vdW-DF-cx run on MgIn2O2Cl4 (No. 12) finished: volume of the conventional unit cell (18 atoms) = 363.1 Å³
PET-OMAD-S (machine-learned potential) run on ScHf2TaC4 (No. 10) finished: volume of the conventional unit cell = 94.52 Å³, number of atoms in the cell = 8
PET-OMAD-S (machine-learned potential) run on LuHgSn (No. 216) finished: volume of the conventional unit cell (12 atoms) = 311.7 Å³, volume per atom = 25.97 Å³
r2SCAN+U run on NiRhF6 (No. 148) finished: volume of the conventional unit cell (hexagonal axes, Z = 3) = 285.1 Å³
TPSS run on SiC (No. 12) finished: volume of the conventional unit cell (Z = 8) = 173.6 Å³, volume per atom = 10.85 Å³
r2SCAN run on Ta3In2C2 (No. 194) finished: volume of the conventional unit cell (14 atoms) = 217.6 Å³
r2SCAN run on TaPO5 (P4/nmm) finished: volume of the conventional unit cell (14 atoms) = 166.3 Å³
PBEsol run on Hg8SeTe7 (No. 25) finished: volume of the conventional unit cell (16 atoms) = 540.3 Å³
MACE-MPA-0 (machine-learned potential) run on Ta2N2SO (No. 2) finished: volume of the conventional unit cell = 151.2 Å³, number of formula units Z = 2
r2SCAN+rVV10 run on KHfF5 (No. 20) finished: volume of the conventional unit cell = 505.7 Å³, number of formula units Z = 4
PBEsol run on Co2NiZn (No. 123) finished: volume of the conventional unit cell = 43.91 Å³, number of formula units Z = 1
r2SCAN run on SrNi3Ge2 (No. 194) finished: volume of the conventional unit cell (12 atoms) = 199.7 Å³
r2SCAN run on Sr3Ca2Si5 (No. 63) finished: volume of the conventional unit cell = 1043 Å³, number of formula units Z = 4
PBE run on K3Cu2AuTe3 (P63/mmc) finished: volume of the conventional unit cell (Z = 2) = 557.6 Å³
rev-vdW-DF2 run on CeVO4 (No. 141) finished: volume of the conventional unit cell = 345.8 Å³, number of atoms in the cell = 24
r2SCAN run on KHgSbTe3 (No. 14) finished: volume of the conventional unit cell (24 atoms) = 863.8 Å³, volume per atom = 35.99 Å³
r2SCAN+rVV10 run on Zn2Sc2S5 (No. 12) finished: volume of the conventional unit cell = 365.8 Å³, number of formula units Z = 2
rev-vdW-DF2 run on AsSI (No. 156) finished: volume of the conventional unit cell = 80.21 Å³, number of formula units Z = 1
LDA run on Ga4P2SbAs (No. 6) finished: volume of the conventional unit cell = 178.8 Å³, number of formula units Z = 1
r2SCAN run on MoN (No. 187) finished: volume of the conventional unit cell = 139.9 Å³, number of formula units Z = 7, volume per atom = 9.990 Å³
r2SCAN run on Ni5SnP (No. 123) finished: volume of the conventional unit cell (Z = 1) = 84.95 Å³, volume per atom = 12.14 Å³
PBE run on Cd2Zn3Se4Te (No. 44) finished: volume of the conventional unit cell = 542.6 Å³, number of atoms in the cell = 20
LDA run on RuCoNi2Si8 (No. 10) finished: volume of the conventional unit cell (12 atoms) = 155.9 Å³
MACE-MPA-0 (machine-learned potential) run on TiV2NbSi8 (No. 25) finished: volume of the conventional unit cell (12 atoms) = 164.5 Å³